Simulation summary

Task: estimate the HSE06 result for a Gd-for-Al substitution in a-Al₂O₃ (remark: this method missed its lab check; a learned potential made the glass; only 2 of 6 sites gave a value).
Answer: σ of the vertical level E − E_V over sites, q = +1 → 0 0.26 eV

Task: estimate the PBEsol result for HfNbCSb in P63mc.
Answer: formation energy per atom -0.68 eV/atom

Task: estimate the r2SCAN+U result for triclinic In₃UBr₇ in P1, triclinic.
Answer: formation energy per atom -1.13 eV/atom

Q: What does r2SCAN give for tetragonal Mo₂Si in I4/mcm, tetragonal (remark: metallic, and in good metals electrons carry most of the heat)?
A: The electronic part of the thermal conductivity at 300 K derived from the electrical resistivity via the W–F law is 21 W m-1 K-1, the B/G is 2.01, the longitudinal wave velocity is 7.15 km/s, the transverse sound velocity is 3.91 km/s, the v_m is 4.36 km/s, the θ_Debye is 533 K and the theoretical minimum κ_L is 1.4 W m-1 K-1.

Q: What does r2SCAN with HSE06 band edges give for H in an interstitial position in cubic Rb₂PdF₆ in Fm3̄m, cubic (at the allowed chemical potentials that minimize its formation energy)?
A: The energy of defect formation with the Fermi level at the gap centre is 0.80 eV.

Task: estimate the HSE06 result for tetragonal ordered Mg₀.₅Zn₀.₅S in P4̄m2, tetragonal.
Answer: computed min. direct gap 3.81 eV

Task: estimate the HSE06 result for monoclinic SrPb₂CrCl₈ in P2/m, monoclinic.
Answer: computed VBM–CBM gap 3.06 eV

Q: What does r2SCAN shifted to the HSE06 gap give for LaCuNb2O7Cl in P4/mmm?
A: The refractive index perpendicular to the c axis at 589 nm is 2.33 and the refractive index for 589 nm light polarised parallel to the c-axis is 2.29.

Task: estimate the r2SCAN result for orthorhombic ordered TiGe₀.₅Si₁.₅ in Amm2, orthorhombic.
Answer: volume per atom 14.6 Å3/atom

Task: estimate the r2SCAN result for YMg4Cu2 in Cmmm.
Answer: interband imaginary permittivity ε″ at 3 eV 9.9 and interband imaginary permittivity ε″ at 5 eV 2.8

Task: estimate the HSE06 with spin-orbit coupling where it matters, over all directions result for Ag2MgSnS4 in P-42m.
Answer: electron effective mass 0.24 m0

Q: What does r2SCAN give for tetragonal Ti₂CrMnIr₂Al₂ in P4̄m2, tetragonal?
A: The formation energy per atom is -0.75 eV/atom.

Task: estimate the r2SCAN+rVV10 result for trigonal Li₂RuBr₆ in P3̄1m, trigonal.
Answer: volume per atom 24.9 Å3/atom

Q: What does r2SCAN+rVV10 give for cubic Au₃TaTe₄ in P4̄3m, cubic (temp. 300 K)?
A: The heat-carrier mean free path (median) is 98 nm, the median group velocity v_g of the heat carriers is 1.2 km/s and the median phonon lifetime (heat-carrying modes) is 71 ps.

Task: estimate the r2SCAN result for Ti8C3N in P63mc.
Answer: λ_dip (reflectance) 420 nm and R at the reflectance dip 39 %

Q: What does r2SCAN give for tetragonal Y₂Pd₄GaSi₃ in P4̄m2, tetragonal (remark: metallic, and in good metals electrons carry most of the heat)?
A: The B/G is 2.95, the longitudinal wave velocity is 5.26 km/s, the transverse sound velocity is 2.54 km/s, the v_m is 2.85 km/s, the θ_Debye is 328 K and the theoretical minimum κ_L is 0.86 W m-1 K-1.